Simulation summary

Crystal  Symmetry  Functional  Remark  Result
As2LiSn2  R-3m  RPBE  -  volume of the unit cell (hexagonal axes) 377.6 Å³; number of formula units Z 3; volume per atom 25.17 Å³
Br5Cs2ITh  I4mm  PET-OMat-S (machine-learned potential)  -  volume of the unit cell (18 atoms) 811.4 Å³
Bi2MgMnO6  R3  r2SCAN+U  -  volume of the unit cell (hexagonal axes) 358.8 Å³; number of formula units Z 3
AuGaN2Zr4  P-6m2  LDA  -  volume of the unit cell 124.9 Å³; number of formula units Z 1
CuNbPd  I4mm  r²SCAN  -  volume of the unit cell 88.20 Å³; number of atoms in the cell 6
HfO4V  R-3m  MACE-MPA-0 (machine-learned potential)  -  volume of the unit cell (hexagonal axes, 18 atoms) 181.5 Å³; volume per atom 10.09 Å³
LuRh3B  Pm-3m  SevenNet-l3i5 (machine-learned potential)  -  volume of the unit cell 72.92 Å³; number of formula units Z 1
P2S6Ti  Fdd2  MACE-MPA-0 (machine-learned potential)  -  volume of the unit cell (72 atoms) 1920 Å³
ClCrSe  F-43m  r2SCAN+rVV10  -  volume of the unit cell (Z = 16) 1037 Å³
Be5MgS2Te4  P3m1  vdW-DF2  -  volume of the unit cell 272.8 Å³; number of atoms in the cell 12
Ac2CrAlO6  P4/mmm  CHGNet 0.3.0 (machine-learned potential)  not the ground state  volume of the unit cell (10 atoms) 122.1 Å³
CoMnO8W2  P2  GGA-PBEsol  -  volume of the unit cell (12 atoms) 129.8 Å³
In2OSc2Y2  I4/mmm  r²SCAN  -  volume of the unit cell (14 atoms) 313.6 Å³; volume per atom 22.40 Å³
Cs3Po2TaTe2  Fmm2  optB88-vdW  -  volume of the unit cell 1591 Å³; number of formula units Z 4; volume per atom 49.71 Å³
ordered AlSb0.75P0.25  P-43m  PET-OMat-S (machine-learned potential)  -  volume of the unit cell (8 atoms) 220.9 Å³
ordered Cd0.5Hg0.25Zn0.25Te  Amm2  HSE  -  volume of the unit cell (16 atoms) 538.8 Å³